Computed values

Calculations on tetragonal O (oxygen) (space group No. 136) with r²SCAN+D3(BJ) (remark: doubtful: two programs disagree under rVV10) yield a min. optical phonon freq. at Γ (imag. as negative) of -39.81 1/cm.